DFT results

At the DFT-HSE06 level, Sr₄CaTe₅ (I4/mmm) shows an electronic part of the relative permittivity (εel) of 5.40, an optical index n of 2.32, a birefringence of 0.001, a reflectivity below the band gap of 0.159 and an electronic part of the polarisability (αel) of 51.2 Å³ per formula unit.